Simulation summary

| Formula | Symmetry | Theory | Unit cell volume (hexagonal axes) [Å³] | Number of atoms in the cell | Volume per atom [Å³] |
|---|---|---|---|---|---|
| Ni3Al3Si | R-3m | PBEsol | 266.9 | 21 | 12.71 |